formula; space group; case; method; frequency ω at which the normalized cumulative κL of 100 nm grains reaches 50% [cm⁻¹]; frequency ω at which the normalized cumulative κL of 100 nm grains reaches 90% [cm⁻¹]
CuGePS; R3m; at 600 K; r2SCAN; 75; 134
fluorite CdF2; Fm-3m; at 300 K; r2SCAN; 109; 271
strontium indate; Fd-3m; evaluated at temperature T = 300 K; r2SCAN; 66; 197
huntite-type dysprosium aluminum borate; -; evaluated at temperature T = 300 K; r2SCAN; 138; 325
BiGaCr2S6; P2_1/m; evaluated at temperature T = 300 K; r2SCAN; 92; 173
MgGaCrS4; Imma; at 600 K; r2SCAN; 63; 219
MgGaF5; P2_12_12_1; evaluated at temperature T = 300 K; r2SCAN; 69; 174
SrZnAs2O7; P2_1/c; evaluated at temperature T = 600 K; r2SCAN; 50; 154
rhodochrosite (manganese carbonate); -; evaluated at temperature T = 300 K; r2SCAN+U; 107; 220
Mg2MnSbO6; P1; evaluated at temperature T = 600 K; r2SCAN+U; 103; 298
Dy4B6O15; C2/c; evaluated at temperature T = 300 K; r2SCAN; 70; 425
Ba2YOsO6; Fm-3m; evaluated at temperature T = 600 K; r2SCAN; 100; 275